Calculated properties

Q: What does r2SCAN with spin–orbit coupling give for p-type conduction in LaSiO3F (P-62c)?
A: The Seebeck coefficient α for a doping density of 1e+18/cm³ at 300 K is 694 μV K⁻¹, the Seebeck coefficient α for a doping density of 1e+19/cm³ at 300 K is 496 μV K⁻¹, the Seebeck coefficient α for a doping density of 1e+20/cm³ at 300 K is 300 μV K⁻¹ and the Seebeck coefficient α for a doping density of 1e+21/cm³ at 300 K is 122 μV K⁻¹.

Q: What does r2SCAN+rVV10 give for PbSnSe2 (P4/mmm)?
A: The L* value is 80, the redness (a*) is -1, the CIELAB b* (+ yellow, − blue) is -5 and the C* is 5.

Task: estimate the BLYP result for Sc3WHf3N8 (R-3m).
Answer: DOS near EF (about ±0.4 eV) 0.293 states/eV per atom

Q: What does r2SCAN+rVV10 with HSE06 band edges give for F on S's site in Ag2GeTe2S (Cmc21) (in the growth that favours it most)?
A: The formation energy in the -1 charge state with the Fermi level at the valence band maximum is 0.79 eV.

Q: What does r2SCAN+rVV10 give for P-6m2 LiPd(10-10) on R3m CsGeI3(11-20)?
A: The shortest interatomic distance across the interface is 2.35 Å and the interfacial dipole shift is -0.0807 eV.

Q: What does r2SCAN with spin–orbit coupling give for holes in NaBS2 (R-3c)?
A: The Seebeck coefficient α for a doping density of 1e+18/cm³ at 300 K is 507 μV K⁻¹, the Seebeck coefficient α for a doping density of 1e+19/cm³ at 300 K is 312 μV K⁻¹, the Seebeck coefficient α for a doping density of 1e+20/cm³ at 300 K is 145 μV K⁻¹ and the Seebeck coefficient α for a doping density of 1e+21/cm³ at 300 K is 51 μV K⁻¹.

Task: estimate the r²SCAN result for Ca5Co2N6 (C2/c).
Answer: C44 48.9 GPa, C55 51.2 GPa, C66 50.7 GPa, C15 -7.0 GPa, C25 0.8 GPa and C35 -20.1 GPa

Task: estimate the r²SCAN result for Ta2Nb5Mo (I4/mmm).
Answer: tantalum electric field gradient (Vzz) 2.92 ×10²¹ V/m², EFG asymmetry (Ta) 0.00, magnitude of CQ(Ta) 224 MHz, highest Ta NQR frequency 48.0 MHz, molybdenum electric field gradient (Vzz) -1.17 ×10²¹ V/m² and EFG asymmetry (Mo) 0.00

Task: estimate the r²SCAN result for Ba2CuZn6Ga (R-3m).
Answer: bandwidth of hyperbolic dispersion 0.00 eV and average interband contribution to Im(ε) in the 800–2500 nm range 46

Task: estimate the r²SCAN result for Sc2Rh5Ir (Pbam).
Answer: atomic volume 14.8 Å^3/atom

Q: What does r2SCAN with spin–orbit coupling give for Mn5Pt6Ga (Immm)?
A: The MAE density is 0.71 MJ/m³, the anisotropy field is 6.3 T, the hardness parameter κ is 3.33, the upper limit of the energy product is 16 kJ/m³ and the magnetic polarization J (spin only) is 0.28 T.

Q: What does HSE give for the (010) face of FeSeS (Pmn21) (top layer Se, then Fe, from the bulk band edges)?
A: The E_vac − E_CBM is 3.59 eV.

Task: estimate the r2SCAN+rVV10 result for RbCeCuSe3 (Cmcm).
Answer: rubidium electric field gradient (Vzz) -1.52 ×10²¹ V/m², EFG asymmetry (Rb) 0.77, magnitude of CQ(Rb) 4.89 MHz, highest Rb NQR frequency 2.67 MHz, copper electric field gradient (Vzz) 0.26 ×10²¹ V/m² and EFG asymmetry (Cu) 0.33

Task: estimate the r2SCAN+rVV10 result for C10H11FINO2 (P-1).
Answer: hull distance 256 meV per atom, cohesive energy Ec 4.72 eV/atom, ρ_calc 2.05 g cm⁻³ and formation energy with SOC -0.269 eV/atom

Task: estimate the r2SCAN+rVV10 result for Cmcm ZrSi2(001) on F-43m SiC(110).
Answer: shortest interatomic distance across the interface 1.89 Å and interfacial dipole shift -0.56 eV

Q: What does r²SCAN give for Zr2TaGe2 (P4/mbm)?
A: The real part of the relative permittivity at 633 nm is 4.2 and the dielectric loss factor ε″ at 633 nm wavelength is 16.

Q: What does r²SCAN give for ordered Sr0.5Ca2.5Mg (Immm)?
A: The saturation magnetization is 0.015 T and the degree of spin polarisation at the Fermi energy is 7 %.

Q: What does r²SCAN give for Hf2WB6 (P6/mmm)?
A: The DOS at EF with SOC is 0.26 per eV per atom and the cohesion energy calculated with SO coupling is 7.03 eV/atom.

Q: What does r²SCAN give for a Zn monovacancy in InGaZnO glass (atomic ratio In:Ga:Zn:O = 14.3:14.3:14.3:57.1) (mean over sites, Fermi level at the valence band's top, against hcp Zn) (remark: the same calculation in HSE06 failed its lab check; a learned potential made the glass)?
A: The E_f (q = 0) is 4.96 eV, the E_f (q = -1) is 5.63 eV and the E_f (q = -2) is 6.20 eV.

Task: estimate the r²SCAN result for La2Mg4RuPt (Amm2).
Answer: bulk modulus B0 56 GPa

Task: estimate the r2SCAN with HSE06 band edges result for a Mn-on-Li substitution in LiCuO (I4/mmm).
Answer: no-phonon line energy for hole trapping by the defect in charge state 0 1.73 eV, relaxation energy for hole capture in charge state 0 0.21 eV, average phonon energy for hole capture in charge state 0 52 meV, S (Huang–Rhys, lower bound) for h⁺ capture at q = 0 4.0, classical NMP hole-capture barrier (initial charge state 0) 2.74 eV and PL peak position for radiative hole capture by the 0 charge state 1.52 eV

Q: What does r²SCAN give for LaNi2GeSb (P4/nmm)?
A: The DOS at EF with SOC is 0.45 per eV per atom.

Task: estimate the r²SCAN result for BaCrSe2F (P21/m).
Answer: Pugh's ratio B/G 1.96, speed of longitudinal sound waves 4.19 km s⁻¹, vt 2.31 km s⁻¹, average sound velocity 2.57 km s⁻¹, θD 269 K and minimal lattice thermal conductivity (k_min) 0.60 W/(m·K)

Q: What does r²SCAN give for Mg2Pt5Ga (Pbam)?
A: The Pt 5d electron count per atom (filled states) is 9.2, the DOS-weighted average of E − EF over occupied Pt 5d states is -3.17 eV, the Ga 4s electron count per atom (filled states) is 1.2, the DOS-weighted average of E − EF over occupied Ga 4s states is -7.50 eV, the Ga 4p electron count per atom (filled states) is 2.5 and the DOS-weighted average of E − EF over occupied Ga 4p states is -4.14 eV.